Calculated properties

Task: estimate the DFT (r2SCAN) result for cubic Mn2TaGa (Fm-3m).
Answer: energy above the ground-state hull 68 meV per atom, crystal binding energy relative to isolated atoms 4.46 eV atom⁻¹, total DOS at the Fermi energy 0.68 per eV per atom, bare Sommerfeld coefficient 6.44 mJ/(mol K²), density 10.29 g/cm³ and formation energy with SOC -0.152 eV atom⁻¹

Q: What does r2SCAN+U give for orthorhombic FePO4 (Pna21)?
A: The constant-volume heat capacity at 50 K is 22.8 J/(mol K), the constant-volume heat capacity at 100 K is 43.8 J/(mol K), the constant-volume heat capacity at 200 K is 76.2 J/(mol K), the constant-volume heat capacity at 298 K is 97.8 J/(mol K), the constant-volume heat capacity at 600 K is 129.0 J/(mol K) and the constant-volume heat capacity at 1000 K is 141.0 J/(mol K).

Task: estimate the DFT (r2SCAN) result for orthorhombic Ca3Ni2Si3 (Cmcm).
Answer: energy above the ground-state hull 79 meV per atom, crystal binding energy relative to isolated atoms 4.23 eV atom⁻¹, total DOS at the Fermi energy 0.58 per eV per atom, bare Sommerfeld coefficient 10.96 mJ/(mol K²) and density 3.45 g/cm³

Task: estimate the PBEsol+DMFT result for tetragonal Hf3Mn2Ag (P4/mmm) (external pressure of 15 GPa).
Answer: Sommerfeld constant 13.776 mJ/(mol K²)

Task: estimate the DFT (r2SCAN) result for YScPtAg (P4mm).
Answer: energy above the ground-state hull 56 meV per atom, crystal binding energy relative to isolated atoms 4.97 eV atom⁻¹, total DOS at the Fermi energy 0.76 per eV per atom, bare Sommerfeld coefficient 7.12 mJ/(mol K²), density 8.81 g/cm³ and formation energy with SOC -0.789 eV atom⁻¹

Q: What does PBEsol+DMFT give for RuFeIr6 (P4/mmm)?
A: The Sommerfeld constant is 29.536 mJ/(mol K²).

Task: estimate the DFT (r2SCAN) result for orthorhombic Ca4Pd5As5 (Cmcm).
Answer: energy above the ground-state hull 3 meV per atom, crystal binding energy relative to isolated atoms 4.07 eV atom⁻¹, total DOS at the Fermi energy 0.36 per eV per atom, bare Sommerfeld coefficient 11.9 mJ/(mol K²) and density 6.21 g/cm³

Q: What does r2SCAN+U+rVV10 give for MgV8O20 (Pm)?
A: The energy above the ground-state hull is 50 meV per atom, the total DOS at the Fermi energy is 0.09 per eV per atom, the bare Sommerfeld coefficient is 6.1 mJ/(mol K²) and the density is 3.51 g/cm³.

Task: estimate the PBEsol+DMFT result for monoclinic Sr3RuO6 (C2/m).
Answer: Sommerfeld constant 63.17 mJ/(mol K²)

Q: What does r2SCAN+rVV10 give for trigonal K2Hg2SbAs (P3m1)?
A: The energy above the ground-state hull is 18 meV per atom, the crystal binding energy relative to isolated atoms is 1.96 eV atom⁻¹, the total DOS at the Fermi energy is 0.07 per eV per atom, the bare Sommerfeld coefficient is 0.96 mJ/(mol K²), the density is 5.99 g/cm³ and the formation energy with SOC is -0.453 eV atom⁻¹.

Task: estimate the DFT (r2SCAN) result for tetragonal Sr5AgIn4 (P4/mmm).
Answer: energy above the ground-state hull 37 meV per atom, crystal binding energy relative to isolated atoms 2.62 eV atom⁻¹, total DOS at the Fermi energy 0.54 per eV per atom, bare Sommerfeld coefficient 12.8 mJ/(mol K²) and density 5.10 g/cm³

Task: estimate the PBEsol+DMFT result for orthorhombic Cu2MoSe4 (Aem2).
Answer: Sommerfeld constant 12.999 mJ/(mol K²)

Q: What does r2SCAN, harmonic give for L12 FePd3 (Pm-3m)?
A: The edge wavenumber ratio ν_high/ν_low for the first gap in the r2SCAN lattice vibration spectrum (1 in the absence of a gap) is 1, the ZPVE (r²SCAN) is 27.5 meV per atom and the vibrational contribution to the entropy at 298 K using the r²SCAN functional is 142.4 J/(mol K).

Task: estimate the r2SCAN+rVV10, harmonic result for cubic RuTeS (P213).
Answer: edge wavenumber ratio ν_high/ν_low for the first gap in the r2SCAN lattice vibration spectrum (1 in the absence of a gap) 1.09, ZPVE (r²SCAN) 42.2 meV per atom and vibrational contribution to the entropy at 298 K using the r²SCAN functional 77.7 J/(mol K)

Task: estimate the DFT (r2SCAN) result for tetragonal YMn2B2 (I4/mmm).
Answer: energy above the ground-state hull 51 meV per atom, crystal binding energy relative to isolated atoms 4.98 eV atom⁻¹, total DOS at the Fermi energy 0.42 per eV per atom, bare Sommerfeld coefficient 4.95 mJ/(mol K²) and density 5.88 g/cm³

Q: What does PBEsol+DMFT give for triclinic GaFeN8 (P-1)?
A: The Sommerfeld constant is 7.50 mJ/(mol K²).